Calculated properties

1. VO2 (I4/m), at 600 K: r²SCAN+U median MFP of heat-carrying phonons 27 nm, v_median of heat-carrying phonons 4.1 km s⁻¹, median phonon scattering time for heat-carrying modes 5.5 ps
2. PZn (P-1), T/K = 300: DFT (r2SCAN) median MFP of heat-carrying phonons 48 nm, v_median of heat-carrying phonons 2.8 km s⁻¹, median phonon scattering time for heat-carrying modes 16 ps
3. BaMgS2 (Pmmn), T/K = 600: r²SCAN+rVV10 median MFP of heat-carrying phonons 10 nm, v_median of heat-carrying phonons 2.5 km s⁻¹, median phonon scattering time for heat-carrying modes 4.0 ps
4. AuGaCr4S8 (F-43m), at 600 K: DFT (r2SCAN) median MFP of heat-carrying phonons 7.7 nm, v_median of heat-carrying phonons 2.4 km s⁻¹, median phonon scattering time for heat-carrying modes 3.3 ps
5. Li2B2S5 (Cmcm), at 300 K: DFT (r2SCAN) median MFP of heat-carrying phonons 19 nm, v_median of heat-carrying phonons 2.1 km s⁻¹, median phonon scattering time for heat-carrying modes 8.4 ps
6. Ba2F2Se (I4/mmm), T/K = 600: r²SCAN+rVV10 median MFP of heat-carrying phonons 6.8 nm, v_median of heat-carrying phonons 1.9 km s⁻¹, median phonon scattering time for heat-carrying modes 3.7 ps
7. KLiS (P4/nmm), T/K = 300: DFT (r2SCAN) median MFP of heat-carrying phonons 15 nm, v_median of heat-carrying phonons 2.9 km s⁻¹, median phonon scattering time for heat-carrying modes 4.7 ps
8. tetrasodium silicate (Na4SiO4) (P-1), T/K = 600: DFT (r2SCAN) median MFP of heat-carrying phonons 4.6 nm, v_median of heat-carrying phonons 3.3 km s⁻¹, median phonon scattering time for heat-carrying modes 1.4 ps
9. Sr4Al6O12Te (I-43m), at 300 K: DFT (r2SCAN) median MFP of heat-carrying phonons 2.8 nm, v_median of heat-carrying phonons 2.5 km s⁻¹, median phonon scattering time for heat-carrying modes 0.94 ps
10. BiOSbSr4 (I4mm), T/K = 300: r²SCAN+rVV10 median MFP of heat-carrying phonons 25 nm, v_median of heat-carrying phonons 2.0 km s⁻¹, median phonon scattering time for heat-carrying modes 13 ps
11. BaSr2As4 (Fdd2), at 600 K: r²SCAN+rVV10 median MFP of heat-carrying phonons 13 nm, v_median of heat-carrying phonons 2.0 km s⁻¹, median phonon scattering time for heat-carrying modes 6.4 ps
12. AgORb (I4/mmm), T/K = 300: DFT (r2SCAN) median MFP of heat-carrying phonons 21 nm, v_median of heat-carrying phonons 1.4 km s⁻¹, median phonon scattering time for heat-carrying modes 12 ps
13. AsAuSi (C2), T/K = 300: DFT (r2SCAN) median MFP of heat-carrying phonons 180 nm, v_median of heat-carrying phonons 2.1 km s⁻¹, median phonon scattering time for heat-carrying modes 82 ps
14. Ba3InS6Sm (R-3c), T/K = 600: r²SCAN+rVV10 median MFP of heat-carrying phonons 16 nm, v_median of heat-carrying phonons 2.4 km s⁻¹, median phonon scattering time for heat-carrying modes 6.0 ps
15. SnNb2O6 (R3m), at 300 K: DFT (r2SCAN) median MFP of heat-carrying phonons 1.8 nm, v_median of heat-carrying phonons 1.7 km s⁻¹, median phonon scattering time for heat-carrying modes 1.0 ps
16. F6O9Si2TiY4 (Cmcm), T/K = 300: DFT (r2SCAN) median MFP of heat-carrying phonons 35 nm, v_median of heat-carrying phonons 3.4 km s⁻¹, median phonon scattering time for heat-carrying modes 9.2 ps
17. PS2Se2Y (P-1), T/K = 300: r²SCAN+rVV10 median MFP of heat-carrying phonons 33 nm, v_median of heat-carrying phonons 1.8 km s⁻¹, median phonon scattering time for heat-carrying modes 16 ps
18. CrVS4 (P-6m2), at 300 K: r²SCAN+rVV10 median MFP of heat-carrying phonons 100 nm, v_median of heat-carrying phonons 3.7 km s⁻¹, median phonon scattering time for heat-carrying modes 19 ps
19. GaO (P41212), at 600 K: DFT (r2SCAN) median MFP of heat-carrying phonons 37 nm, v_median of heat-carrying phonons 2.8 km s⁻¹, median phonon scattering time for heat-carrying modes 11 ps
20. Au3RbS2 (P-3m1), T/K = 300: r²SCAN+rVV10 median MFP of heat-carrying phonons 6.5 nm, v_median of heat-carrying phonons 0.95 km s⁻¹, median phonon scattering time for heat-carrying modes 6.1 ps
21. zinc blende aluminum monophosphide (F-43m), T/K = 300: DFT (r2SCAN) median MFP of heat-carrying phonons 190 nm, v_median of heat-carrying phonons 4.3 km s⁻¹, median phonon scattering time for heat-carrying modes 35 ps
22. FeMn2NbO6 (R3), T/K = 300: r²SCAN+U median MFP of heat-carrying phonons 33 nm, v_median of heat-carrying phonons 3.5 km s⁻¹, median phonon scattering time for heat-carrying modes 8.0 ps
23. O8RbS2V (R-3), T/K = 300: r²SCAN+U median MFP of heat-carrying phonons 5.3 nm, v_median of heat-carrying phonons 2.5 km s⁻¹, median phonon scattering time for heat-carrying modes 2.5 ps
24. Zr2O(PO4)2 (Cmce), at 300 K: DFT (r2SCAN) median MFP of heat-carrying phonons 30 nm, v_median of heat-carrying phonons 3.4 km s⁻¹, median phonon scattering time for heat-carrying modes 5.9 ps